Calculated properties

| formula | space group | functional | result |
|---|---|---|---|
| hexagonal Au₂In | P6₃/mmc, No. 194 | SevenNet-l3i5 (machine-learned potential) | cell volume V (6 atoms) 118.0 Å³; volume per atom 19.67 Å³ |
| cubic IrSn₂ | Fm3̄m, No. 225 | MACE-MPA-0 (machine-learned potential) | cell volume V 261.8 Å³; number of formula units Z 4; volume per atom 21.81 Å³ |